Computed values

According to MACE-MPA-0 (machine-learned potential), tetragonal O6 Sn1 Sr1 Ti2 (space group P4/mmm, tetragonal) has a volume of the unit cell (10 atoms) of 122.7 Å³.

At the r2SCAN+rVV10 level, orthorhombic Pd1 Se1 Y2 (space group Cmcm, orthorhombic) shows a cell volume V (16 atoms) of 369.4 Å³.

At the HSE06+D3 level, orthorhombic Ra1 S1 (space group Cmcm, orthorhombic) shows a unit cell volume (Z = 4) of 249.1 Å³.

According to PET-OMAD-S (machine-learned potential), Pt2P3N (space group P21) has a unit-cell volume of 167.2 Å³ and a number of atoms in the cell of 12.

According to r2SCAN+D3(BJ)-ATM, monoclinic Ge2 H8 N1 O2 P1 (space group P2_1/c, monoclinic) has a unit cell volume (56 atoms) of 669.5 Å³.

At the PET-OMat-S (machine-learned potential) level, MgCu4Te2Se3 (space group P1) shows a volume of the conventional unit cell of 238.0 Å³ and a number of atoms in the cell of 10.

At the r2SCAN level, cubic Ga1 Mn3 N1 (space group Pm-3m, cubic) shows a unit cell volume of 63.25 Å³, a number of atoms in the cell of 5 and a volume per atom of 12.65 Å³.

At the r2SCAN level, RbTe2O6 (space group R-3m) shows a volume of the conventional unit cell (hexagonal axes, 54 atoms) of 835.4 Å³.

At the r2SCAN level, Na4Sn2Se3STe2 (space group P1) shows a volume of the conventional unit cell of 408.5 Å³, a number of formula units Z of 1 and a volume per atom of 34.04 Å³.

According to r2SCAN, Nb2Co12P7 (space group P-6) has a unit cell volume of 234.8 Å³ and a number of formula units Z of 1.

According to r2SCAN+rVV10, monoclinic Se1 Si1 (space group C2/m, monoclinic) has a unit cell volume of 4004 Å³ and a number of formula units Z of 76.

At the PET-OMat-S (machine-learned potential) level, monoclinic Nb1 Ta5 W6 (space group Cm, monoclinic) shows a conventional cell volume (24 atoms) of 410.3 Å³.